Computed values

* IrRhTiSc [F4̄3m, No. 216]: r2SCAN states at the Fermi level 0.77 per eV per atom
* ordered Ni₃Sn₀.₅Ge₀.₅ [P6̄m2, No. 187]: r2SCAN states at the Fermi level 0.52 per eV per atom
* AlCu₄Y₅ [P4/mmm, No. 123]: r2SCAN states at the Fermi level 0.63 per eV per atom
* Ba3BiSn2O9 [P-3m1]: r2SCAN states at the Fermi level 0.083 per eV per atom
* Ba4MnAs4 [P42/nmc]: r²SCAN+rVV10 states at the Fermi level 0.36 per eV per atom
* Ca2Rh2Al [Immm]: r2SCAN states at the Fermi level 0.42 per eV per atom
* GaMnGe [I4/mmm, No. 139]: r2SCAN states at the Fermi level 0.53 per eV per atom
* NiRh4Pt4 [I4/mmm]: r2SCAN states at the Fermi level 1.12 per eV per atom
* Heusler PbMnRh₂: r2SCAN states at the Fermi level 0.32 per eV per atom
* MgYSe₂ [R3m, No. 160]: r2SCAN states at the Fermi level 0.085 per eV per atom
* Ir₂Rh₃Mn₂ [C2/m, No. 12]: r2SCAN states at the Fermi level 0.84 per eV per atom
* GaCuPtMg₃Y₃ [P6̄, No. 174]: r2SCAN states at the Fermi level 0.82 per eV per atom
* Pt₃Ru₃V₂ [Pmmm, No. 47]: r2SCAN states at the Fermi level 0.48 per eV per atom
* GaNbPd₂ [P4/mmm, No. 123]: r2SCAN states at the Fermi level 0.59 per eV per atom
* CrHf₅Sb₂ [I4/mcm, No. 140]: r2SCAN states at the Fermi level 0.60 per eV per atom
* Zn₈AgLa₃ [R3m, No. 160]: r2SCAN states at the Fermi level 0.46 per eV per atom